1. Tb3HO4 (P-6m2): DFT (PBEsol) unit cell volume 212.3 Å³, number of atoms in the cell 16
2. TiO (Fm-3m): mBEEF unit cell volume 78.01 Å³, number of atoms in the cell 8, volume per atom 9.751 Å³
3. 1T-TiSe2 (P-3m1): HSE06+D3(BJ) unit cell volume 60.63 Å³, number of formula units Z 1, volume per atom 20.21 Å³
4. Cs2Li2HfTe4 (#12): r2SCAN meta-GGA unit cell volume (18 atoms) 606.2 Å³